Compound  Symmetry  Case  Method  Result
tetragonal CrGaO6Sn  #102  -  DFT-HSE06  computed band gap 1.03 eV
monoclinic La5Pt2  #15  -  DFT-r2SCAN  magnetisation 0.026 T; spin polarisation at Fermi level 10 %
hexagonal AuMgY  #189  -  DFT-r2SCAN  field gradient Vzz (Y) 2.85 ×10²¹ V/m²; field gradient's asymmetry (Y) 0.58; field gradient Vzz (Mg) -0.27 ×10²¹ V/m²; field gradient's asymmetry (Mg) 0.77; quadrupole coupling size (Mg) 1.32 MHz; highest NQR line (Mg) 0.361 MHz
LuRu2Si2  I4/mmm  double counting: fixed, kelvin: 600  PBEsol+DMFT at 600 K with a fixed double counting  magnetic ions' share of the states at the poorer edge of the gap by DMFT, taken as 0 if there is no gap or a wide band sets it 0.00 %
CdSe0.375Te0.625  #186  random substitutional alloy  DFT-HSE06  computed band gap with spin-orbit coupling 1.23 eV; computed gap bowing 0.65 eV
tetragonal Al8Cr4Ho  #139  -  DFT-r2SCAN  energy of formation -0.30 eV/atom
orthorhombic O6P2Sb(110) surface  #63  O termination above P  DFT-r2SCAN  outer atoms move out from slab middle (O) -0.14 Å
rhombohedral As2CaU  #166  -  r²SCAN+rVV10  field gradient Vzz (Ca) -0.56 ×10²¹ V/m²; field gradient's asymmetry (Ca) 0.12; quadrupole coupling size (Ca) 0.552 MHz; highest NQR line (Ca) 0.118 MHz; field gradient Vzz (As) -1.08 ×10²¹ V/m²; field gradient's asymmetry (As) 0.98
Mg2Ge2As3P  C2  (30-1) surface  r²SCAN+rVV10  surface ionization energy 5.32 eV
α-quartz silica  #154  Al_Si-K_i associate  DFT-r2SCAN  transition level above valence band (+1/0) 0.02 eV
cubic AlFePtTi  #216  -  DFT-r2SCAN  states at Fermi level with spin-orbit coupling 0.31 per eV per atom; cohesive energy with spin-orbit coupling 5.26 eV/atom
MgZr2Rh  P4mm  -  DFT-PBEsol  phonon-limited resistivity at 300 K 18.4 μΩ cm
orthorhombic silver sulfate  -  electrons as charge carriers  r²SCAN with spin–orbit coupling  Seebeck coefficient at 300 K (doping 1e+18 per cm³) -398 μV/K; Seebeck coefficient at 300 K (doping 1e+19 per cm³) -208 μV/K; Seebeck coefficient at 300 K (doping 1e+20 per cm³) -66 μV/K
tetragonal BCo14La2  #136  -  DFT-r2SCAN  states at the Fermi level 0.82 per eV per atom
tetragonal CuNi2V  #123  -  DFT-r2SCAN  states at the Fermi level 0.93 per eV per atom
orthorhombic AlMgSi  #62  -  DFT-r2SCAN  phonon energy below which half of the resistivity at 77 K lies 16 meV
tetragonal Ga4NiZn  #140  -  DFT-r2SCAN  reflectance (450 nm) 69 %; reflectance (550 nm) 65 %; reflectance (633 nm) 66 %; reflectance (650 nm) 67 %
tetragonal CuGa2Sc3  #123  -  DFT-r2SCAN  states at the Fermi level per eV per atom of its element (Sc 3d) 0.74; states at the Fermi level per eV per atom of its element (Cu 3d) 0.17; states at the Fermi level per eV per atom of its element (Ga 4s) 0.025; states at the Fermi level per eV per atom of its element (Ga 4p) 0.21
monoclinic GeO7Sc2Si  #8  -  HSE06+BSE  binding energy of the lowest direct exciton 1.095 eV; energy of the lowest bright exciton 5.530 eV; refractive index at 589 nm with excitons 1.910
hexagonal LaPtZn  #187  -  LAK  energy of formation -1.00 eV/atom
NiV2O6  C2/c  -  r²SCAN+U  magnetisation 0.20 T
LiYOSe  P4/nmm  -  DFT-r2SCAN  electron mass (in the ab plane) 1.1 m_e; electron mass (along c) 1.1 m_e
Ca2AgIn  Fm-3m  -  DFT-HSE06  lowest optical phonon at the zone centre (negative if imaginary) 50.93 cm⁻¹
monoclinic As2Cu2O4Se2Y  #12  -  DFT-r2SCAN  energy of formation -1.43 eV/atom